Simulation summary

Ca$_{Hf}$-Sn$_{Hf}$ in monoclinic hafnium oxide in P2$_1$/c was studied in HSE06 (remark: some electrons of Ca_Hf–Sn_Hf(-4) may be the host's own), where its metastable (3-/4-) thermodynamic transition level above the valence band edge equals 4.64 eV and its metastable (3-/4-) thermodynamic transition level below the conduction band edge equals 1.05 eV.